With r2SCAN+rVV10, we obtain for PtNiZnMgS₄ [#105] a unit cell volume of 308.6 Å³ and a number of formula units Z of 2. Calculations on AlLiRb₂H₆ [#225] with LAK yield a unit cell volume of 532.4 Å³ and a number of formula units Z of 4. Calculations on CaBaSbF₇ [#14] with r2SCAN yield a unit cell volume (40 atoms) of 646.8 Å³ and a volume per atom of 16.17 Å³. Calculations on KAlSnPbO6 [R3] with LDA yield a unit cell volume (hexagonal axes, 30 atoms) of 371.4 Å³. With r2SCAN+U+rVV10, we obtain for CsWCl6 [R-3] a unit cell volume (hexagonal axes) of 667.9 Å³ and a number of formula units Z of 3. Calculations on Al₁₆Ga₇In₈AgO₄₈ [#1] with HSE06 yield a unit cell volume (80 atoms) of 936.8 Å³ and a volume per atom of 11.71 Å³. With r2SCAN+rVV10, we obtain for ordered KI₀.₇₅Cl₀.₂₅ [#65] a unit cell volume of 636.8 Å³ and a number of atoms in the cell of 16. Calculations on Hg₃La₂Sr [#123] with HSE06 yield a unit cell volume of 184.5 Å³ and a number of formula units Z of 1. With r2SCAN, we obtain for AlIn₆Sb₃As₄ [#160] a unit cell volume (hexagonal axes, 42 atoms) of 1032 Å³. With HSE06, we obtain for Y₂Li₂SiS₆ [#9] a unit cell volume (Z = 4) of 973.0 Å³. Calculations on Ba2CdAs2 [Cmc21] with r2SCAN yield a unit cell volume (Z = 4) of 657.6 Å³. Calculations on RuZrLiAs [#216] with vdW-DF-cx yield a unit cell volume of 240.0 Å³, a number of atoms in the cell of 16 and a volume per atom of 15.00 Å³. Calculations on RhAsTe [#29] with PBEsol yield a unit cell volume (Z = 4) of 233.5 Å³. Calculations on BaSrHgSb2 [Cmc21] with PBEsol yield a unit cell volume of 678.1 Å³ and a number of formula units Z of 4. Calculations on CuLiS [#194] with LDA yield a unit cell volume (Z = 2) of 82.66 Å³. With N12, we obtain for NiBiNO [P4/nmm] a unit cell volume of 104.3 Å³, a number of atoms in the cell of 8 and a volume per atom of 13.04 Å³.